DFT results

Calculations on orthorhombic Na₂Bi₂O₂SSe in No. 35 (Cmm2 ordering) with M06-SX yield a theoretical Eg of 2.1 eV.

With DFT (r2SCAN), we obtain for a tetragonal MnNi₆Ge(100) slab in No. 123 (half a layer of NiGe termination above 2 Ni) a work function Φ of 4.6 eV.

Calculations on tetragonal SrAg₂In₂ in No. 139 with DFT (r2SCAN) yield a real part of the dielectric constant at a wavelength of 633 nm of -8.8 and an optical dielectric constant (imaginary part, 633 nm) of 16.

With r²SCAN + spin-orbit coupling, we obtain for tetragonal Ir₂CrGa in No. 123 a Cr orbital magnetic moment (spin quantization axis along c) of 0.030 Bohr magnetons and a Cr orbital moment for magnetization along the a axis of 0.068 Bohr magnetons.

Calculations on monoclinic CdSn₅Br₁₂ in No. 12 with r²SCAN+rVV10 yield a bromine 4p band centre (filled states only, valence band top at zero) of -2.36 eV.

Calculations on a-ZrO₂ with a W₃Os metal gate with r²SCAN with HSE06 band edges (remark: a learned potential made the glass; doubtful) yield a p-type barrier height of 3.74 eV.

With hybrid DFT (HSE06), we obtain for migration of the germanium interstitial in cubic indium sesquioxide in No. 206 (bixbyite, doubly positive) a 3D migration barrier of 0.90 eV.

Calculations on Zn2MnAl3S8 in R-3m (at 600 K) with DFT (r2SCAN) (remark: metallic, and in good metals electrons carry most of the heat; the lattice part leaves out scattering by electrons, so may be too high) yield a κL ∥ a (within one 100 nm grain) of 3.0 W/m·K, a grain-interior phonon thermal conductivity parallel to b at 100 nm grain size of 3.0 W/m·K and a κL ∥ c (within one 100 nm grain) of 2.9 W/m·K.

With DFT (r2SCAN), we obtain for cubic TiTaW₄ in No. 216 a density of states within about 0.2 eV of the Fermi energy of 0.473 states/eV per atom.

With r²SCAN+U, we obtain for triclinic aluminum orthovanadate in No. 2 a magnetization M of 0.0 μ_B/atom.

Calculations on KPrTe4 in P4/nbm (at 300 K) with r²SCAN+rVV10 yield a median mean free path of heat carriers of 19 nm, a median group velocity of heat-carrying phonons of 1.6 km s⁻¹ and a κ-weighted median phonon relaxation time of 11 ps.

Calculations on InAlZnO4 in R3m with hybrid DFT (HSE06) yield a theoretical minimum direct band gap of 3.621 eV.

Calculations on cubic Ta₃Mo₅ in No. 229 with DFT (r2SCAN) yield a K0 of 252 GPa.

With r²SCAN+rVV10, we obtain for Li3TeI in P21/m a Te-site Vzz of -1.56 ×10²¹ V/m², an EFG asymmetry parameter η at the Te site of 0.99, an I-site Vzz of 4.69 ×10²¹ V/m², an EFG asymmetry parameter η at the I site of 0.05, an I quadrupolar coupling magnitude of 78.0 MHz and a max. NQR freq. (I) of 23.4 MHz.

With DFT-PBEsol, we obtain for cubic ZrAuGa in No. 216 (uniaxial strain ε = -0.75% along [001]) an elastic strain energy of 0.405 meV/atom and an applied uniaxial stress (σ > 0 for tension) of -0.788 GPa.

With r²SCAN+U, we obtain for a monoclinic Sr₄ScMoO₈(001) slab in No. 10 (2 O termination above 2 Sr) a theoretical surface bandgap Eg of 0.25 eV.

With DFT (r2SCAN), we obtain for monoclinic Sr₃Au₄Sn₇ in No. 12 a (ρλ)_max (worst transport axis) of 27.7 ×10⁻¹⁶ Ω m².

With DFT (r2SCAN), we obtain for CaRuGe2 in Cmcm (no spin) an enthalpy of formation of -0.5 eV per atom.

Calculations on holes in orthorhombic InAsSe₃ in No. 36 with HSE06 + spin-orbit coupling yield a thermoelectric power at 300 K and a carrier density of 1e+18 cm⁻³ of 469 μV K⁻¹, a thermoelectric power at 300 K and a carrier density of 1e+19 cm⁻³ of 279 μV K⁻¹, a thermoelectric power at 300 K and a carrier density of 1e+20 cm⁻³ of 152 μV K⁻¹ and a thermoelectric power at 300 K and a carrier density of 1e+21 cm⁻³ of 61 μV K⁻¹.

Calculations on triclinic Au₄In₂Ge in No. 2 with DFT (r2SCAN) yield a volume of 21 Å³ per atom.

With DFT (r2SCAN), we obtain for a trigonal dititanium carbide(112̄0) slab in No. 164 (9.1-Å-thick slab) a γ_surf of 2.8 J m-2.

With r²SCAN+U, we obtain for monoclinic Na₄NiPd₃O₈ in No. 12 a theoretical Eg of 0.2 eV.

With WC, we obtain for hexagonal Ta₂VN₃ in No. 190 a theoretical Eg of 0.0 eV.

Calculations on tetragonal Fe₂NiB in No. 82 with DFT (r2SCAN) yield an enthalpy of formation of -0.2 eV per atom.

Calculations on orthorhombic Pd₄CuAl in No. 65 with DFT (r2SCAN) yield a first-neighbor distance r(Pd–Cu) of 2.56 Å and a first-neighbor distance r(Pd–Al) of 2.57 Å.

With r²SCAN+rVV10, we obtain for Ba6Te5Se in C2/m a 44 component of the elastic stiffness tensor in Voigt notation of 28.0 GPa, a 55 component of the elastic stiffness tensor in Voigt notation of 28.1 GPa, a 66 component of the elastic stiffness tensor in Voigt notation of 20.2 GPa, a 15 component of the elastic stiffness tensor in Voigt notation of -11.1 GPa, a 25 component of the elastic stiffness tensor in Voigt notation of 11.0 GPa and a 35 component of the elastic stiffness tensor in Voigt notation of 0.0 GPa.

Calculations on TaNbP2 in Pmm2 (+0.75% biaxial strain in the (010) plane) with DFT-PBEsol yield a lowest optical-branch frequency at the BZ center (negative for an imaginary mode) of 82.71 cm-1.

Calculations on a freestanding sheet of InGaSSe (biaxially strained in plane by +1.5%) with GLLB-SC yield an electron band mass of 0.39 m_e.

With MACE-MPA-0 (machine-learned potential), we obtain for tetragonal LiZrCoSi in No. 131 a volume of 14 Å³ per atom.

Calculations on orthorhombic Dy₂Nb₃Si₄ in No. 62 with DFT (r2SCAN) yield an enthalpy of formation of -0.9 eV per atom.

Calculations on n-type carriers in orthorhombic silver(I) sulfide in No. 63 with HSE06 + spin-orbit coupling yield a thermoelectric power at 300 K and a carrier density of 1e+18 cm⁻³ of -401 μV K⁻¹, a thermoelectric power at 300 K and a carrier density of 1e+19 cm⁻³ of -212 μV K⁻¹, a thermoelectric power at 300 K and a carrier density of 1e+20 cm⁻³ of -74 μV K⁻¹ and a thermoelectric power at 300 K and a carrier density of 1e+21 cm⁻³ of -38 μV K⁻¹.

Calculations on a tetragonal ZnAl₂SiAs₄(100) slab in No. 82 (slab: large) with the study of adsorption in HSE06 (starting from r²SCAN's structures) yield a ΔE_ads(CO) at the HSE06 level of -0.53 eV.